Compound, Space group, Case, Method, Remark, Result
CsYInTe3, P21/m, -, r²SCAN+rVV10, -, average Bader charge of Cs 0.78 e; average Bader charge of Y 1.85 e; average Bader charge of In 0.50 e; average Bader charge of Te -1.04 e
ZnPtZr2, "P4/mmm, #123", -, r2SCAN, -, ρλ along the worst axis 11.7 ×10⁻¹⁶ Ω m²
Al3Ni2Y, "P6/mmm, #191", -, r2SCAN, -, pressure coefficient of the highest-frequency mode 5.3 cm-1/GPa; Grüneisen parameter of the highest-frequency mode 1.78; minimum Grüneisen coefficient of vibrational modes with wavenumbers of at least 50 cm-1 0.6; modulus of volume elasticity 123 GPa
TiPt6Pd, P4/mmm, +1% biaxial strain in the (001) plane, HSE06, -, lowest zone-centre optic mode frequency (negative when imaginary) 87.79 1/cm
Fe4ZrP2, "P4_2/mnm, #136", "neutral Fe(Zr) center, 28 atoms per supercell, pure elements as reference", r2SCAN, -, E_f 3.8 eV
InAu2AgMg2Y3, "Amm2, #38", -, r2SCAN, -, N_4d(E_F) of Y in states/(eV·Y atom) 1.05; N_4d(E_F) of Ag in states/(eV·Ag atom) 0.036; N_5d(E_F) of Au in states/(eV·Au atom) 0.062; N_5s(E_F) of In in states/(eV·In atom) 0.040; N_5p(E_F) of In in states/(eV·In atom) 0.59
C22H26CuF6N6O2Si, "P-1, #2", -, r²SCAN+rVV10 shifted to the HSE06 gap, -, direct absorption edge (α = 1 μm⁻¹) 4.37 eV; calculated absorption threshold measured from the band-gap energy 1.01 eV; direct absorption edge (α = 10 μm⁻¹) 4.57 eV; direct contribution to the absorption coefficient at 589 nm 0.00 per μm; ideal solar conversion efficiency of a 0.5 micron thick PV cell without phonon-assisted absorption 0.3 %
IrTe6Br3, "R-3c, #167", -, LDA, -, volume 29 Å3/atom
a-Fe0.62Co0.19B0.19, -, -, r2SCAN, a learned potential made the glass, ρ 7.58 g/cm³
Rh5FeTi4, "P4/mmm, #123", -, r2SCAN, -, CIELAB lightness L* 75; CIE 1976 a* coordinate 0.00; b* value -2; metric chroma C*_ab 2
LaTlGeSe4, "Pbca, #61", La(Tl) center, r²SCAN+rVV10 with HSE06 band edges, further charges may be stable, (2+/0) charge transition level above the VBM 1.27 eV; (2+/0) charge transition level below the CBM 0.72 eV
Mg2PtAu, P4/mmm, -, r2SCAN, -, average Bader charge of Mg 1.63 e; average Bader charge of Pt -1.79 e; average Bader charge of Au -1.46 e
Mg3Pt2In2, R-3m, on the lattice of Mg3Ni2In2, r2SCAN, -, average nearest-neighbor distance ⟨d_NN⟩ 2.640 Å; mean bond length between the Pt site and its 11 nearest neighbours 2.832 Å
sylvanite (AuAgTe4), -, hole-type charge carriers, r²SCAN with spin–orbit coupling, "The undoped crystal's own electrons and holes change the coefficient by 10 μV/K or more up to 10²⁰ per cm³ at 300 K, up to 10²⁰ at 600 K and up to 10²⁰ at 900 K, and the second set's often at heavier doping and lower temperature too. Those values, of which some even have their sign reversed, hang on the overlap, and on giving electrons and holes the same relaxation time. r2SCAN can close a real gap. HSE06 gives these bands a gap of 0.05 eV", "S (300 K, doping 1e+18 cm⁻³) 5 μV/K; S (300 K, doping 1e+19 cm⁻³) 15 μV/K; S (300 K, doping 1e+20 cm⁻³) 70 μV/K; S (300 K, doping 1e+21 cm⁻³) 34 μV/K"
Al4AuCu15, "P4/mmm, #123", -, r2SCAN, -, N_3d(E_F) of Cu in states/(eV·Cu atom) 0.11; N_5d(E_F) of Au in states/(eV·Au atom) 0.091; N_3p(E_F) of Al in states/(eV·Al atom) 0.52
CaBaSe2, "R3m, #160", -, r²SCAN+rVV10, -, effective mass of electrons 0.60 mₑ